{"formula": "ordered In0.8Ga0.2Sb", "sg": "I-4, #82", "xc": "DFT-r2SCAN", "min. optical phonon freq. at Γ (imag. as negative) [cm-1]": 53.04, "mean phonon thermal conductivity κph at a temperature of 300 K [W/mK]": 11.75, "κL (⊥ c, 300 K) [W/mK]": 11.89, "c-axis κ_lat at 300 K [W/mK]": 11.45, "mean κ_lat of the monoisotopic crystal at T = 300 K [W/mK]": 11.80}
{"formula": "SrAmHfTiO6", "sg": "F-43m, #216", "xc": "r2SCAN+U", "minimum Ti–O interatomic distance [Å]": 1.96, "minimum Hf–O interatomic distance [Å]": 2.06, "minimum Am–O interatomic distance [Å]": 2.84, "minimum Sr–O interatomic distance [Å]": 2.84}
{"formula": "Ca2Ag15In2", "sg": "R-3m, #166", "xc": "DFT-r2SCAN", "perceptual lightness L*": 94, "redness (a*)": -2, "yellowness (b*)": 7, "chroma (C*ab)": 8}
{"formula": "Na6CdCl8", "sg": "Fm-3m", "xc": "DFT-HSE06", "optical dielectric constant": 2.48, "RI": 1.57, "birefringence": 0.000, "below-bandgap Fresnel reflectance": 0.050, "optical polarizability [Å³ per formula unit]": 27.8}
{"formula": "Mg2Pt2Ga", "sg": "C2/c", "xc": "DFT-r2SCAN", "Pt 5d contribution to N(EF) in states per eV per Pt atom": 0.15, "Ga 4s contribution to N(EF) in states per eV per Ga atom": 0.059, "Ga 4p contribution to N(EF) in states per eV per Ga atom": 0.47}
{"formula": "C8H10CuN6S2", "sg": "P-1", "xc": "r2SCAN+rVV10", "volume [Å3/atom]": 10.7}
{"formula": "ordered Zr0.5Ti0.5MoMgC", "sg": "P3m1, #156", "case": "1/1 SL", "xc": "DFT (LDA)", "D(E) averaged from about 0.4 eV below to about 0.4 eV above EF [states/eV per atom]": 0.705}
{"formula": "Sr3Mg2Cu2P4", "sg": "P-3m1, #164", "xc": "r2SCAN + SOC", "spin splitting ΔEVB [meV]": 0.00, "valence-band linear Rashba/Dresselhaus spin-splitting coefficient [eV Å]": 0.00, "CB spin splitting [meV]": 0.00, "spin-splitting coefficient α for conduction electrons [eV Å]": 0.00}
{"formula": "CsRb2ReO4", "sg": "I-4, #82", "case": "(001) biaxial strain, ε = +2.4%", "xc": "DFT-r2SCAN", "min. optical phonon freq. at Γ (imag. as negative) [cm-1]": 58.88, "mean electronic dielectric constant ε∞": 3.033, "direction-averaged n(0)": 1.742, "double refraction (ne − no)": -0.055}
{"formula": "glassy Si–Al–O–N (22.5 at.% Si, 17 at.% Al, 40.5 at.% O and 20 at.% N)", "xc": "DFT-r2SCAN", "remark": "a learned potential made the glass", "ΔE_form [eV per atom]": -2.296}
{"formula": "C14H8Fe2N6O4S4", "sg": "P-1, #2", "xc": "r2SCAN+SOC", "calculated VBM–CBM gap [eV]": 1.73}
{"formula": "PbH2CdO2Cl2", "sg": "P3m1, #156", "xc": "WC", "remark": "without LO-TO splitting", "maximum zone-center phonon frequency (no LO-TO splitting) [cm-1]": 3448}